Simulation summary

r2SCAN gives trigonal In₅AlSb₆ (indium aluminum antimonide) in No. 156 a unit cell volume of 410.4 Å³ and a number of formula units Z of 1.
r2SCAN gives TiNbInB3 in P-3m1 a unit cell volume (12 atoms) of 141.7 Å³ and a volume per atom of 11.81 Å³.
LDA gives cubic Ba₃Ca intermetallic in No. 225 a unit cell volume of 787.2 Å³ and a number of formula units Z of 4.
r2SCAN gives rhombohedral CuIrO₂ (copper iridium oxide) in No. 166 a unit cell volume (hexagonal axes) of 146.6 Å³, a number of formula units Z of 3 and a volume per atom of 12.22 Å³.